ScHf3N2 in P-3m1, No. 164 / revTPSS / net magnetic moment: 0.00 μB per formula unit
RbTl2VO4 in Imm2, No. 44 / r2SCAN+rVV10 / net magnetic moment: 0.00 μB/formula unit